Computed values

r2SCAN+rVV10 predicts that Sr2ScO3F [P4/nmm] has a magnetic moment of 0.00 μB per formula unit.

DFT (r2SCAN) predicts that orthorhombic PdCo₃Pt [Imm2] (remark: another spin order may be lower) has a magnetic moment of 6.59 μB per formula unit.

rev-vdW-DF2 predicts that orthorhombic GeS [Pnma] has a magnetic moment of 0.00 μB per formula unit.

DFT (r2SCAN) gives monoclinic gallium orthoniobate [C2/m] a magnetic moment of 0.00 μB per formula unit.

DFT (r2SCAN) gives LiMgPdSn-type CoFeMnGe a magnetic moment of 4.0 μB per formula unit.

DFT (r2SCAN) gives ordered scheelite-type bismuth iron molybdate a magnetic moment of 0.00 μB per formula unit.

r2SCAN+rVV10 gives rhombohedral Cd₄KAs₃ [R3̄m] a magnetic moment of 0.00 μB per formula unit.

DFT (r2SCAN) predicts that tetragonal Mn₂PCl [P4mm] has a magnetic moment of 0.00 μB per formula unit.

AM05+U gives trigonal Mn₂LaSb₂ [P3̄m1] a magnetic moment of 0.00 μB per formula unit.

DFT (PBEsol) gives Pt3Ni4 [C2/m] (remark: another spin order may be lower) a magnetic moment of 3.68 μB per formula unit.

hybrid DFT (HSE06) gives orthorhombic MoRhO₅ [Pmma] a magnetic moment of 0.40 μB per formula unit.

DFT (PBEsol) predicts that MnCoPd [I4mm] has a magnetic moment of 0.00 μB per formula unit.